First-principles data

Interstitial O in Mg3TeO6 (R3) (in the growth that favours it most) was studied in r2SCAN with HSE06 band edges, where its defect formation energy ΔH<sub>D</sub>,q (q = +1, E<sub>F</sub> = E<sub>V</sub>) equals 2.12 eV, its defect formation energy ΔH<sub>D</sub>,q (q = 0, E<sub>F</sub> = E<sub>V</sub>) equals 3.48 eV, its defect formation energy ΔH<sub>D</sub>,q (q = -1, E<sub>F</sub> = E<sub>V</sub>) equals 7.68 eV and its defect formation energy ΔH<sub>D</sub>,q (q = -2, E<sub>F</sub> = E<sub>V</sub>) equals 12.14 eV.
rhombohedral MgCdZn<sub>2</sub>S<sub>4</sub> (#160) (uniaxially strained by -2.4% along [11-20]) was studied in GGA-PBEsol, where its cell volume per atom equals 21.2 Å³/atom.
Within r²SCAN, hexagonal Hf<sub>12</sub>CrSn<sub>5</sub>C<sub>6</sub> (#189) is found to have a net magnetization of 0.00 μ_B/atom.
Within r²SCAN, the 119Sn Mössbauer spectrum of triclinic ZnInSn (#2) is found to have a δ<sub>IS</sub> (Sn, rel. to CaSnO<sub>3</sub> or SnO<sub>2</sub>) of 2.77 mm/s, a quadrupole splitting ΔE<sub>Q</sub> of Sn of 0.15 mm/s, a Sn-site V<sub>zz</sub> of -1.81 ×10²¹ V/m² and a Sn-site field-gradient asymmetry parameter of 0.38.
Within HSE, tetragonal Zn<sub>3</sub>SSe<sub>2</sub> (#119) (ε<sub>biax</sub> = +2.4% in the (001) plane) is found to have a calculated band gap of 2.52 eV.
Within r²SCAN, Ta<sub>5</sub>B<sub>6</sub>/SiGe(100) is found to have an interfacial energy σ of 1.69 J m⁻².
Within r²SCAN, Mo3Mn3B4 (Amm2) is found to have a partial DOS of Mo 4d states at E<sub>F</sub> per eV and Mo atom of 0.42, a partial DOS of Mn 3d states at E<sub>F</sub> per eV and Mn atom of 0.48 and a partial DOS of B 2p states at E<sub>F</sub> per eV and B atom of 0.067.
PtVSe₅ (Cmcm, No. 63) was studied in r2SCAN+rVV10, where its lightness (L*) equals 73, its a* value equals -1, its b* coordinate in CIELAB colour space equals -3 and its CIELAB chroma C* equals 3.